First-principles data

PBEsol run on Mg1 Ni1 Zr1 (P-62m) finished: compression modulus = 108 GPa
r2SCAN run on EuIn2 (P63/mmc) finished: compression modulus = 44 GPa
r2SCAN+rVV10 run on La3 P2 Te1 (P-3m1) finished: compression modulus = 72 GPa
HSE06 run on Cu1 Ga3 Ni2 (P-3m1) finished: compression modulus = 150 GPa
r2SCAN+rVV10 run on Ga2AlAsSe3 (Cm) finished: compression modulus = 47 GPa
revPBE0 run on O4 Si1 Sr2 (P2_1/m) finished: compression modulus = 61 GPa
r2SCAN run on RhSe2 (Pnma) finished: compression modulus = 102 GPa
r2SCAN run on Ga1 Ge2 La4 (I-42d) finished: compression modulus = 50 GPa
r2SCAN+rVV10 run on C14H9O10S2Yb (P-1) finished: compression modulus = 28 GPa
PET-OMAD-S (machine-learned potential) run on Rb3 S2 Se2 Ta1 (Fmm2) finished: compression modulus = 16 GPa
SCAN run on CdSiP2 (I-42d) finished: compression modulus = 85 GPa; vs experimental value: bulk modulus 97 GPa (chalcopyrite)
r2SCAN+U run on Ga2 Ni1 O6 Sn1 (R3) finished: compression modulus = 204 GPa
r2SCAN run on Ca3 P4 (Fdd2) finished: compression modulus = 53 GPa
r2SCAN run on B3 Ca1 H1 O6 (Pna2_1) finished: compression modulus = 105 GPa
r2SCAN run on As1 Te1 (Fm-3m) finished: compression modulus = 68 GPa
r2SCAN run on Al4 Cu1 Ge2 La1 (R-3m) finished: compression modulus = 86 GPa